We ran SevenNet-l3i5 (machine-learned potential) on EuCuSCl (space group P4/nmm) and found that its C11 is 45.47 GPa, its C12 is 43.68 GPa, its C13 is 35.35 GPa, its C33 is 60.36 GPa and its C44 is -142.9 GPa. We ran PET-OMat-S+D3(BJ) (machine-learned potential) on tetragonal AgCdS₄Sb (space group No. 82) (keeping the AgCdPS₄ lattice) and found that its C11 is 45.19 GPa, its C12 is 25.35 GPa, its C13 is 37.70 GPa, its C33 is 39.81 GPa and its C44 is 15.44 GPa.